Computed values

K2BaSiTe4 in P-42_1c; r2SCAN meta-GGA; volume of the conventional unit cell: 595.4 Å³; number of atoms in the cell: 16
FeTc2F8 in P-1; r2SCAN+U; volume of the unit cell (11 atoms): 149.5 Å³
Mg2NbN3 in Imm2; r2SCAN meta-GGA; unit-cell volume (Z = 2): 126.4 Å³; volume per atom: 10.53 Å³
MgSO4 in I-4; DFT (PBE); volume of the conventional unit cell: 213.1 Å³; number of formula units Z: 2
Zr2Si in I4/mcm; CHGNet 0.3.0 (machine-learned potential); unit-cell volume: 235.6 Å³; number of formula units Z: 4
CsZnTlF4 in I4mm; WC; unit cell volume: 252.0 Å³; number of formula units Z: 2
BiGaTeO6 in P-31c; HSE06 hybrid DFT; unit cell volume: 230.6 Å³; number of atoms in the cell: 18; volume per atom: 12.81 Å³
NbCrP3 in P4/nmm; r2SCAN+rVV10; cell volume: 147.4 Å³; number of formula units Z: 2
MgAl2S4 in Fd-3m; r2SCAN meta-GGA; unit cell volume: 1052 Å³; number of atoms in the cell: 56
Li4In2GaAs in R-3m; MACE-MPA-0 (machine-learned potential); unit-cell volume (hexagonal axes): 429.8 Å³; number of formula units Z: 3
Pt5NiSb in P4/mmm; SOGGA11; volume of the unit cell: 115.6 Å³; number of atoms in the cell: 7
Ta2CrCo in P4/mmm; DFT (PBEsol); unit cell volume: 56.17 Å³; number of formula units Z: 1
Hf3Ge2 in P4/mbm; r2SCAN meta-GGA; cell volume V (Z = 2): 187.4 Å³
ScNi2Pt2Zn in Imm2; r2SCAN meta-GGA; volume of the conventional unit cell: 175.4 Å³; number of formula units Z: 2
Pd2Ni2Zn3 in R-3m; r2SCAN+rVV10; conventional cell volume (hexagonal axes, 21 atoms): 265.8 Å³
4H-GeC; r2SCAN+D3(BJ)-ATM; unit cell volume (8 atoms): 94.57 Å³; volume per atom: 11.82 Å³
Li2BaGeSe4 in I-42m; r2SCAN+rVV10; volume of the unit cell: 406.2 Å³; number of atoms in the cell: 16
Li2Th5Sb4O6 in P4mm; r2SCAN meta-GGA; volume of the unit cell (Z = 1): 346.6 Å³
WNi2Ir4Ga in P4/mmm; r2SCAN meta-GGA; unit cell volume (8 atoms): 107.4 Å³; volume per atom: 13.43 Å³
YPtIn5 in P4/mmm; r2SCAN meta-GGA; volume of the unit cell: 163.4 Å³; number of atoms in the cell: 7; volume per atom: 23.34 Å³
Pd2PtS6 in P21/c; r2SCAN+rVV10; unit cell volume (Z = 2): 349.0 Å³
MnMoO4 in Pnma; r2SCAN meta-GGA; unit cell volume: 336.0 Å³; number of formula units Z: 4
EuNi5 in P6/mmm; DFT (PBE); volume of the conventional unit cell (6 atoms): 84.42 Å³
Mn2Hf3Ta2O13 in Cm; DFT (PBE); volume of the conventional unit cell (40 atoms): 556.8 Å³
Au in Fm-3m; r2SCAN meta-GGA; unit cell volume (4 atoms): 70.16 Å³
α-Fe; PET-OMat-S (machine-learned potential); cell volume V (2 atoms): 22.77 Å³
V3Cr2Ru3 in Immm; r2SCAN meta-GGA; unit cell volume (Z = 2): 212.6 Å³
CdZnGe2O6 in R3; DFT (PBE); volume of the unit cell (hexagonal axes, 30 atoms): 353.1 Å³
YMnAlO5 in Pbam; r2SCAN+U; unit cell volume (32 atoms): 337.0 Å³
face-centered cubic Co; PET-OMat-S (machine-learned potential); volume of the conventional unit cell: 43.47 Å³; number of atoms in the cell: 4
MgHg3Se3Te in P3m1; PET-MAD-S 1.6+D3(BJ) (machine-learned potential); conventional cell volume: 238.2 Å³; number of atoms in the cell: 8; volume per atom: 29.78 Å³
orthorhombic Bi2Se3; MACE-MPA-0 (machine-learned potential); unit cell volume (Z = 4): 601.3 Å³; volume per atom: 30.07 Å³